Calculations on ordered Mg0.5Zn0.5SnAs2 (space group I-4) with r2SCAN + SOC (remark: The undoped crystal's own electrons and holes change the coefficient by 10 μV/K or more up to 10¹⁹ per cm³ at 900 K, and the second set's often at heavier doping and lower temperature too. Those values hang on the gap, and on giving electrons and holes the same relaxation time. r2SCAN usually makes a gap too narrow. HSE06 gives these bands a gap of 0.93 eV) yield an intrinsic thermopower at 300 K of -749 μV K⁻¹, an intrinsic thermopower at 600 K of -355 μV K⁻¹ and an intrinsic thermopower at 900 K of -229 μV K⁻¹.

With r2SCAN + SOC, we obtain for ordered CdSnSb0.5P1.5 (space group C2) (remark: The undoped crystal's own electrons and holes change the coefficient by 10 μV/K or more up to 10¹⁸ per cm³ at 600 K and up to 10¹⁹ at 900 K, and the second set's often at heavier doping and lower temperature too. Those values, of which some even have their sign reversed, hang on the gap, and on giving electrons and holes the same relaxation time. r2SCAN usually makes a gap too narrow. HSE06 gives these bands a gap of 0.79 eV) an intrinsic Seebeck coefficient along the least conductive principal axis at 300 K of -583 μV K⁻¹, an intrinsic Seebeck coefficient along the least conductive principal axis at 600 K of -280 μV K⁻¹ and an intrinsic Seebeck coefficient along the least conductive principal axis at 900 K of -177 μV K⁻¹.

Calculations on YBiSe3 (yttrium bismuth selenide) (space group P2_1/m) with HSE06 + SOC yield an intrinsic thermopower at 600 K of -59 μV K⁻¹ and an intrinsic thermopower at 900 K of -59 μV K⁻¹.

With HSE06 + SOC, we obtain for ordered Cd0.5Zn0.5Se (space group P-4m2) an undoped thermopower at 900 K with ∇T along a of -689 μV K⁻¹ and a Seebeck coefficient along c at zero doping and T = 900 K of -713 μV K⁻¹.

With HSE06 + SOC, we obtain for stannite Cu2CdSiTe4 (space group I-42m) an intrinsic thermopower at 600 K of -280 μV K⁻¹ and an intrinsic thermopower at 900 K of -193 μV K⁻¹.

Calculations on ordered Hf0.5Ti0.5S2 (space group P2/m) with HSE06 + SOC yield an intrinsic Seebeck coefficient along the direction of highest electrical conductivity at 600 K of -389 μV K⁻¹, an intrinsic Seebeck coefficient along the direction of highest electrical conductivity at 900 K of -214 μV K⁻¹, an intrinsic thermopower along the second most conductive direction at 600 K of 865 μV K⁻¹, an intrinsic thermopower along the second most conductive direction at 900 K of 24 μV K⁻¹, an intrinsic Seebeck coefficient along the least conductive principal axis at 600 K of -40 μV K⁻¹ and an intrinsic Seebeck coefficient along the least conductive principal axis at 900 K of 634 μV K⁻¹.

Calculations on KMo3Se3 (potassium molybdenum selenide) (space group P6_3/m) with r2SCAN + SOC (remark: The undoped crystal's own electrons and holes change the coefficient by 10 μV/K or more up to 10²⁰ per cm³ at 300 K, up to 10²⁰ at 600 K and up to 10²⁰ at 900 K, and the second set's often at heavier doping and lower temperature too. Those values, of which some even have their sign reversed, hang on the overlap, and on giving electrons and holes the same relaxation time. r2SCAN can close a real gap. HSE06 gives these bands no gap) yield an intrinsic thermopower at 300 K of -1 μV K⁻¹, an intrinsic thermopower at 600 K of -2 μV K⁻¹ and an intrinsic thermopower at 900 K of -7 μV K⁻¹.

With r2SCAN + SOC, we obtain for SrRh2(P2O7)2 (space group P-1) an intrinsic Seebeck coefficient along the direction of highest electrical conductivity at 900 K of -999 μV K⁻¹, an intrinsic thermopower along the second most conductive direction at 900 K of -167 μV K⁻¹ and an intrinsic Seebeck coefficient along the least conductive principal axis at 900 K of 560 μV K⁻¹.

Calculations on CaY2Te4 (calcium yttrium telluride) (space group P2/m) with r2SCAN + SOC (remark: The undoped crystal's own electrons and holes change the coefficient by 10 μV/K or more up to 10¹⁹ per cm³ at 900 K, and the second set's often at heavier doping and lower temperature too. Those values hang on the gap, and on giving electrons and holes the same relaxation time. r2SCAN usually makes a gap too narrow. HSE06 gives these bands a gap of 0.90 eV) yield an intrinsic Seebeck coefficient along the direction of highest electrical conductivity at 300 K of -190 μV K⁻¹, an intrinsic Seebeck coefficient along the direction of highest electrical conductivity at 600 K of -176 μV K⁻¹, an intrinsic Seebeck coefficient along the direction of highest electrical conductivity at 900 K of -148 μV K⁻¹, an intrinsic thermopower along the second most conductive direction at 300 K of -170 μV K⁻¹, an intrinsic thermopower along the second most conductive direction at 600 K of -186 μV K⁻¹ and an intrinsic thermopower along the second most conductive direction at 900 K of -167 μV K⁻¹.

Calculations on 2H-LiNbS2 with HSE06 + SOC yield an undoped thermopower at 600 K with ∇T along a of 86 μV K⁻¹ and an undoped thermopower at 900 K with ∇T along a of 68 μV K⁻¹.

Calculations on ordered GeSe0.5S0.5 (space group P2_1/m) with HSE06 + SOC yield an intrinsic Seebeck coefficient along the direction of highest electrical conductivity at 900 K of -373 μV K⁻¹, an intrinsic thermopower along the second most conductive direction at 900 K of -568 μV K⁻¹ and an intrinsic Seebeck coefficient along the least conductive principal axis at 900 K of -107 μV K⁻¹.

With r2SCAN + SOC, we obtain for ordered CuAlTe0.5Se1.5 (space group C2) an intrinsic thermopower at 900 K of -556 μV K⁻¹.

Calculations on YScN2 (yttrium scandium nitride) (space group R-3m) with r2SCAN + SOC (remark: The undoped crystal's own electrons and holes change the coefficient by 10 μV/K or more up to 10¹⁹ per cm³ at 600 K and up to 10¹⁹ at 900 K, and the second set's often at heavier doping and lower temperature too. Those values, of which some even have their sign reversed, hang on the gap, and on giving electrons and holes the same relaxation time. r2SCAN usually makes a gap too narrow. HSE06 gives these bands a gap of 0.94 eV) yield an intrinsic thermopower at 300 K of -322 μV K⁻¹, an intrinsic thermopower at 600 K of -173 μV K⁻¹ and an intrinsic thermopower at 900 K of -121 μV K⁻¹.

Calculations on ordered Cd0.2Zn0.8Se (space group I-4m2) with r2SCAN + SOC yield an intrinsic thermopower at 900 K of -649 μV K⁻¹.

With HSE06 + SOC, we obtain for CdAlBiTe (cadmium aluminum bismuth telluride) (space group R3m) an intrinsic thermopower at 300 K of -87 μV K⁻¹, an intrinsic thermopower at 600 K of -70 μV K⁻¹ and an intrinsic thermopower at 900 K of -68 μV K⁻¹.

Calculations on ordered CuIn0.5Al0.5S2 (space group I-42m) with r2SCAN + SOC (remark: The undoped crystal's own electrons and holes change the coefficient by 10 μV/K or more up to 10¹⁸ per cm³ at 900 K, and the second set's often at heavier doping and lower temperature too. Those values hang on the gap, and on giving electrons and holes the same relaxation time. r2SCAN usually makes a gap too narrow. HSE06 gives these bands a gap of 1.75 eV) yield an undoped thermopower at 600 K with ∇T along a of -498 μV K⁻¹, an undoped thermopower at 900 K with ∇T along a of -334 μV K⁻¹, a Seebeck coefficient along c at zero doping and T = 600 K of -521 μV K⁻¹ and a Seebeck coefficient along c at zero doping and T = 900 K of -355 μV K⁻¹.

Calculations on Ca2ZnSb2 (space group Cmc21) with r2SCAN + SOC (remark: The undoped crystal's own electrons and holes change the coefficient by 10 μV/K or more up to 10¹⁸ per cm³ at 600 K and up to 10¹⁹ at 900 K, and the second set's often at heavier doping and lower temperature too. Those values, of which some even have their sign reversed, hang on the gap, and on giving electrons and holes the same relaxation time. r2SCAN usually makes a gap too narrow. HSE06 gives these bands a gap of 0.49 eV) yield a Seebeck coefficient along c at zero doping and T = 300 K of 407 μV K⁻¹, a Seebeck coefficient along c at zero doping and T = 600 K of 216 μV K⁻¹ and a Seebeck coefficient along c at zero doping and T = 900 K of 156 μV K⁻¹.

With r2SCAN + SOC, we obtain for Ag2PdCl4 (space group Cmce) (remark: The undoped crystal's own electrons and holes change the coefficient by 10 μV/K or more up to 10¹⁸ per cm³ at 900 K, and the second set's often at heavier doping and lower temperature too. Those values hang on the gap, and on giving electrons and holes the same relaxation time. r2SCAN usually makes a gap too narrow. HSE06 gives these bands a gap of 2.32 eV) an undoped thermopower at 600 K with ∇T along a of 788 μV K⁻¹, an undoped thermopower at 900 K with ∇T along a of 602 μV K⁻¹, a Seebeck coefficient along b at zero doping and T = 600 K of 719 μV K⁻¹, a Seebeck coefficient along b at zero doping and T = 900 K of 581 μV K⁻¹, a Seebeck coefficient along c at zero doping and T = 600 K of 704 μV K⁻¹ and a Seebeck coefficient along c at zero doping and T = 900 K of 568 μV K⁻¹.

Calculations on ordered Ba2AuAs0.5P0.5 (space group P2/m) with HSE06 + SOC yield an intrinsic Seebeck coefficient along the direction of highest electrical conductivity at 600 K of -784 μV K⁻¹, an intrinsic Seebeck coefficient along the direction of highest electrical conductivity at 900 K of -552 μV K⁻¹, an intrinsic thermopower along the second most conductive direction at 600 K of -698 μV K⁻¹, an intrinsic thermopower along the second most conductive direction at 900 K of -529 μV K⁻¹, an intrinsic Seebeck coefficient along the least conductive principal axis at 600 K of -758 μV K⁻¹ and an intrinsic Seebeck coefficient along the least conductive principal axis at 900 K of -505 μV K⁻¹.

With r2SCAN + SOC, we obtain for BaAg2SiTe2Se2 (space group C2) (remark: The undoped crystal's own electrons and holes change the coefficient by 10 μV/K or more up to 10¹⁸ per cm³ at 600 K and up to 10¹⁹ at 900 K, and the second set's often at heavier doping and lower temperature too. Those values hang on the gap, and on giving electrons and holes the same relaxation time. r2SCAN usually makes a gap too narrow. HSE06 gives these bands a gap of 0.93 eV) an intrinsic Seebeck coefficient along the direction of highest electrical conductivity at 300 K of 308 μV K⁻¹, an intrinsic Seebeck coefficient along the direction of highest electrical conductivity at 600 K of 172 μV K⁻¹, an intrinsic Seebeck coefficient along the direction of highest electrical conductivity at 900 K of 124 μV K⁻¹, an intrinsic thermopower along the second most conductive direction at 300 K of -244 μV K⁻¹, an intrinsic thermopower along the second most conductive direction at 600 K of -146 μV K⁻¹ and an intrinsic thermopower along the second most conductive direction at 900 K of -105 μV K⁻¹.

Calculations on ordered Ba0.5Ca0.5AgP (space group P-3m1) with HSE06 + SOC yield an undoped thermopower at 300 K with ∇T along a of 577 μV K⁻¹, an undoped thermopower at 600 K with ∇T along a of 284 μV K⁻¹, an undoped thermopower at 900 K with ∇T along a of 189 μV K⁻¹, a Seebeck coefficient along c at zero doping and T = 300 K of -115 μV K⁻¹, a Seebeck coefficient along c at zero doping and T = 600 K of -38 μV K⁻¹ and a Seebeck coefficient along c at zero doping and T = 900 K of -25 μV K⁻¹.

Calculations on AuS (gold sulfide) (space group C2/m) with HSE06 + SOC yield an intrinsic thermopower at 600 K of -324 μV K⁻¹ and an intrinsic thermopower at 900 K of -231 μV K⁻¹.

Calculations on SeS (space group C2) with r2SCAN + SOC yield an intrinsic Seebeck coefficient along the direction of highest electrical conductivity at 900 K of -522 μV K⁻¹, an intrinsic thermopower along the second most conductive direction at 900 K of 553 μV K⁻¹ and an intrinsic Seebeck coefficient along the least conductive principal axis at 900 K of -106 μV K⁻¹.

Calculations on low-temperature covellite (CuS) with r2SCAN + SOC (remark: The undoped crystal's own electrons and holes change the coefficient by 10 μV/K or more up to 10²¹ per cm³ at 300 K, up to 10²¹ at 600 K and up to 10²¹ at 900 K, and the second set's often at heavier doping and lower temperature too. Those values hang on the overlap, and on giving electrons and holes the same relaxation time. r2SCAN can close a real gap. HSE06 gives these bands no gap) yield a Seebeck coefficient along c at zero doping and T = 600 K of 17 μV K⁻¹ and a Seebeck coefficient along c at zero doping and T = 900 K of 29 μV K⁻¹.

With r2SCAN + SOC, we obtain for Sr6Se5 (space group C2/m) (remark: The undoped crystal's own electrons and holes change the coefficient by 10 μV/K or more up to 10¹⁸ per cm³ at 300 K, up to 10²⁰ at 600 K and up to 10²⁰ at 900 K, and the second set's often at heavier doping and lower temperature too. Those values, of which some even have their sign reversed, hang on the gap, and on giving electrons and holes the same relaxation time. r2SCAN usually makes a gap too narrow. HSE06 gives these bands a gap of 0.71 eV) an intrinsic Seebeck coefficient along the direction of highest electrical conductivity at 300 K of -425 μV K⁻¹, an intrinsic Seebeck coefficient along the direction of highest electrical conductivity at 600 K of -294 μV K⁻¹, an intrinsic Seebeck coefficient along the direction of highest electrical conductivity at 900 K of -237 μV K⁻¹, an intrinsic thermopower along the second most conductive direction at 300 K of -636 μV K⁻¹, an intrinsic thermopower along the second most conductive direction at 600 K of -369 μV K⁻¹ and an intrinsic thermopower along the second most conductive direction at 900 K of -285 μV K⁻¹.

Calculations on Cu2MgRh4S8 (copper magnesium rhodium sulfide) (space group R-3m) with r2SCAN + SOC (remark: The undoped crystal's own electrons and holes change the coefficient by 10 μV/K or more up to 10¹⁸ per cm³ at 300 K, up to 10²⁰ at 600 K and up to 10²¹ at 900 K, and the second set's often at heavier doping and lower temperature too. Those values, of which some even have their sign reversed, hang on the gap, and on giving electrons and holes the same relaxation time. r2SCAN usually makes a gap too narrow. HSE06 gives these bands a gap of 0.98 eV) yield an intrinsic thermopower at 300 K of -315 μV K⁻¹, an intrinsic thermopower at 600 K of -213 μV K⁻¹ and an intrinsic thermopower at 900 K of -174 μV K⁻¹.

Calculations on Hf2Pt2GaSb (hafnium platinum gallium antimonide) (space group I-42d) with r2SCAN + SOC (remark: The undoped crystal's own electrons and holes change the coefficient by 10 μV/K or more up to 10¹⁸ per cm³ at 900 K, and the second set's often at heavier doping and lower temperature too. Those values hang on the gap, and on giving electrons and holes the same relaxation time. HSE06 gives these bands a gap of 1.20 eV) yield an intrinsic thermopower at 600 K of 34 μV K⁻¹ and an intrinsic thermopower at 900 K of -10 μV K⁻¹.

With r2SCAN + SOC, we obtain for HfZr2Pd4Sb4 (hafnium zirconium palladium antimonide) (space group I-42m) (remark: The undoped crystal's own electrons and holes change the coefficient by 10 μV/K or more up to 10¹⁸ per cm³ at 600 K and up to 10¹⁹ at 900 K, and the second set's often at heavier doping and lower temperature too. Those values hang on the gap, and on giving electrons and holes the same relaxation time. HSE06 gives these bands a gap of 0.77 eV) an intrinsic thermopower at 600 K of -56 μV K⁻¹ and an intrinsic thermopower at 900 K of -56 μV K⁻¹.

Calculations on pyrite-type OsS2 (space group Pa-3) with HSE06 + SOC yield an intrinsic thermopower at 600 K of -438 μV K⁻¹ and an intrinsic thermopower at 900 K of -302 μV K⁻¹.

With HSE06 + SOC, we obtain for Ba5Bi2O2 (barium bismuth oxide) (space group C2/m) an intrinsic Seebeck coefficient along the direction of highest electrical conductivity at 600 K of -255 μV K⁻¹, an intrinsic Seebeck coefficient along the direction of highest electrical conductivity at 900 K of -241 μV K⁻¹, an intrinsic thermopower along the second most conductive direction at 600 K of -380 μV K⁻¹, an intrinsic thermopower along the second most conductive direction at 900 K of -339 μV K⁻¹, an intrinsic Seebeck coefficient along the least conductive principal axis at 600 K of 75 μV K⁻¹ and an intrinsic Seebeck coefficient along the least conductive principal axis at 900 K of -200 μV K⁻¹.

With HSE06 + SOC, we obtain for SrAgP (space group P63/mmc) an undoped thermopower at 600 K with ∇T along a of 416 μV K⁻¹ and an undoped thermopower at 900 K with ∇T along a of 291 μV K⁻¹.

Calculations on CuAu2InO6 (copper gold indium oxide) (space group C2/c) with r2SCAN + SOC (remark: The undoped crystal's own electrons and holes change the coefficient by 10 μV/K or more up to 10¹⁹ per cm³ at 600 K and up to 10²⁰ at 900 K, and the second set's often at heavier doping and lower temperature too. Those values, of which some even have their sign reversed, hang on the gap, and on giving electrons and holes the same relaxation time. r2SCAN usually makes a gap too narrow. HSE06 gives these bands a gap of 1.81 eV; The holes are so heavy that they may hop rather than move in bands, which the calculation assumes) yield an intrinsic Seebeck coefficient along the direction of highest electrical conductivity at 600 K of -294 μV K⁻¹, an intrinsic Seebeck coefficient along the direction of highest electrical conductivity at 900 K of -180 μV K⁻¹, an intrinsic thermopower along the second most conductive direction at 600 K of -462 μV K⁻¹, an intrinsic thermopower along the second most conductive direction at 900 K of -275 μV K⁻¹, an intrinsic Seebeck coefficient along the least conductive principal axis at 600 K of 474 μV K⁻¹ and an intrinsic Seebeck coefficient along the least conductive principal axis at 900 K of 335 μV K⁻¹.